Computed values

BaVSe2H (P4/mmm) by r²SCAN (remark: not the ground state) => net magnetic moment 0.00 μB per formula unit
perovskite strontium ferrate(IV) by LDA => net magnetic moment 3.24 μB per formula unit
Fe3Ni (Cmmm) by LDA => net magnetic moment 6.70 μB per formula unit
Si11C13 (P63cm) by HSE06 => net magnetic moment 0.00 μB per formula unit